Computed values

Calculations on Fe₂Mn₃ (space group P4₁32, no. 213) with r2SCAN meta-GGA yield an EFG Vzz (Mn) of 5.62 ×10²¹ V/m², an EFG asymmetry parameter η at the Mn site of 0.26, a magnitude of CQ(Mn) of 44.8 MHz, a frequency of the uppermost Mn NQR line of 13.3 MHz, an EFG Vzz (Fe) of 3.13 ×10²¹ V/m² and an EFG asymmetry parameter η at the Fe site of 0.64. With r2SCAN meta-GGA, we obtain for Ag₄Sc₃Zn₄ (space group Immm, no. 71) a N_3d(EF) of Sc in states/(eV·Sc atom) of 1.15, a N_4d(EF) of Ag in states/(eV·Ag atom) of 0.056 and a N_3d(EF) of Zn in states/(eV·Zn atom) of 0.009. Calculations on substitutional Fe on the Ti site in Ba₄O₁₀Ti₃ (space group Fmm2, no. 42) (site 8c at 0 0.14 0.49, in the growth that favours it most) with r2SCAN with HSE06 band edges yield a formation energy in the -1 charge state with the Fermi level at the valence band maximum of 2.04 eV. With BEEF-vdW, we obtain for Y6Ga2Al (space group P-62m) a computed band gap Eg of 0.0 eV.